First-principles data

Compound, Symmetry, System, Functional, Vibrational entropy at 1000 K from SCPH with a machine-learning potential [J/(mol K)], "Dynamical stabilization temperature (SCPH, machine-learned potential) [K]", Anharmonicity score at 1000 K for classical nuclei from SCPH with an ML potential
intermetallic SrAl4, I4/mmm, temperature: 1000, "PET-OMAD, anharmonic (SCPH), on a structure that the potential relaxed and DFT didn't", 298.0, 0.0, 0.42